Simulation summary

formula & space group & case & method & remark & result \\
\hline
V5Ni & #65 & - & HSE & - & density of states within about 0.2 eV of the Fermi level 0.672 states/eV per atom \\
Hf6Zn7 & R-3m & - & r²SCAN & - & states at the Fermi level per eV per atom of its element (Hf 5d) 0.75; states at the Fermi level per eV per atom of its element (Zn 3d) 0.013 \\
Fe2Pd & #227 & neutral palladium on the iron site, 24-atom supercell, Pd-rich conditions & r²SCAN & - & formation energy 0.23 eV \\
Rb2SeO4 (dirubidium selenate) & #62 & - & r²SCAN & - & rms displacement along one axis at 0 K (Rb) 0.053 Å; rms displacement along one axis at 0 K (Se) 0.043 Å; rms displacement along one axis at 0 K (O) 0.078 Å \\
LaYZr2 & P4mm & - & r²SCAN & - & bulk modulus 40 GPa \\
ScPtAg & #107 & - & HSE & - & density of states within about 0.2 eV of the Fermi level 0.433 states/eV per atom; mean Fermi velocity 5.550 10⁵ m/s \\
Ba3Zn2P4 & #12 & - & r2SCAN+rVV10 & without LO-TO splitting & highest zone-center phonon frequency 420 cm⁻¹ \\
CoAs2Te2O10 & #2 & - & r2SCAN+U & - & distance to the next valence band of its spin 0.00 eV \\
beta-dilithium sulfate & - & - & r²SCAN & - & mean Bader basin volume (Li) 3.1 Å³; mean Bader basin volume (S) 3.4 Å³; mean Bader basin volume (O) 17.7 Å³ \\
CaRh2Sn & #123 & - & r²SCAN & - & states at Fermi level with spin-orbit coupling 0.22 per eV per atom \\
Na2MgMnF6(010) & #33 & - & r2SCAN+U & - & surface energy 0.59 J/m² \\
Cu2HgI2Cl2 & P2 & - & r2SCAN+rVV10 & - & mean Bader charge (Cu) 0.54 e; mean Bader charge (Hg) 0.56 e; mean Bader charge (I) -0.21 e; mean Bader charge (Cl) -0.61 e \\